Simulation summary

Within r2SCAN+rVV10, a film of cubic palladium(100) on hexagonal indium nitride (10-10), lattice match 3 (remark: this method failed a lab check: work of separation) is found to have a work of separation of 2.54 J m-2. a film of monoclinic niobium diarsenide (001) on cubic VIr₃(110) was studied in r2SCAN+rVV10, where its work of separation equals 4.15 J m-2, its shortest interatomic distance across the interface equals 2.36 Å and its Φ(NbAs₂) − Φ(VIr₃) equals -0.65 eV. a film of cubic zinc gallate (111) on tetragonal platinum(II) sulfide (110) was studied in r2SCAN+rVV10, where its work of separation equals 1.78 J m-2, its shortest interatomic distance across the interface equals 2.06 Å and its interface dipole barrier equals -1.48 eV. a film of tetragonal molybdenum disilicide (101) on tetragonal boron phosphate (100) was studied in r2SCAN+rVV10 (remark: this method failed a lab check: work of separation), where its work of separation equals 0.20 J m-2. Within r2SCAN+rVV10, P4/nmm TaMoN(001) on P63/mmc Ru(10-10), fit 2 is found to have a work of separation of 2.87 J m-2, a shortest interatomic distance across the interface of 2.11 Å and a Φ(TaMoN) − Φ(Ru) of -2.06 eV. Within r2SCAN+rVV10, a film of tetragonal Ca₂ZnN₂(001) on cubic hafnium oxide (111) is found to have a work of separation of 0.97 J m-2, a shortest interatomic distance across the interface of 1.97 Å and an interface dipole barrier of -1.52 eV. Within r2SCAN+rVV10, a film of orthorhombic calcium titanate (100) on tetragonal NiSi₃P₄(102) is found to have a work of separation of 1.33 J m-2, a shortest interatomic distance across the interface of 1.67 Å and an interface dipole barrier of -1.57 eV. Within r2SCAN+rVV10, a film of monoclinic titanium monoxide (20-1) on orthorhombic Rb₂P₃(111) (remark: this method failed a lab check: work of separation) is found to have a work of separation of 1.10 J m-2. Fm-3m NbC(100) on P63/mmc Tb(0001) was studied in r2SCAN+rVV10, where its work of separation equals 2.91 J m-2, its shortest interatomic distance across the interface equals 2.44 Å and its Φ(NbC) − Φ(Tb) equals 0.346 eV. Within r2SCAN+rVV10, a film of rhombohedral magnesium cyanamide (01-12) on orthorhombic SrCaGe(001) is found to have a work of separation of 0.57 J m-2, a shortest interatomic distance across the interface of 2.61 Å and an interface dipole barrier of 0.33 eV. a film of cubic zinc telluride (110) on cubic barium stannate (110), lattice match 4 was studied in r2SCAN+rVV10, where its work of separation equals 0.618 J m-2, its shortest interatomic distance across the interface equals 1.88 Å and its interface dipole barrier equals -0.184 eV. Within r2SCAN+rVV10, a film of orthorhombic ScAlN₂(010) [wurtzite (10-10)] on cubic gallium nitride (100) is found to have a work of separation of 3.28 J m-2, a shortest interatomic distance across the interface of 1.77 Å and an interface dipole barrier of -0.58 eV. Within r2SCAN+rVV10, niobium pentoxide (111) with a copper(111) overlayer (remark: this method failed a lab check: a work of adhesion's change between two substrates) is found to have a work of separation of 0.90 J m-2, a min(W_sep, 2γ_metal) of 0.90 J m-2 and a θ_c of 121 degrees. a film of cubic Co₂FeAl(111) on tetragonal Ag₂BaGeS₄(100) was studied in r2SCAN+rVV10 (remark: this method failed a lab check: work of separation), where its work of separation equals 1.98 J m-2. Ir(001) on MgO(001) (rock salt structure) was studied in r2SCAN+rVV10 (remark: this method failed a lab check: a work of adhesion's change between two substrates), where its work of separation equals 1.16 J m-2, its min(W_sep, 2γ_metal) equals 1.16 J m-2 and its θ_c equals 132 degrees. a film of tetragonal strontium molybdate (001) on trigonal CaCd₂As₂(0001) was studied in r2SCAN+rVV10, where its work of separation equals 0.561 J m-2, its shortest interatomic distance across the interface equals 2.35 Å and its interface dipole barrier equals -0.646 eV.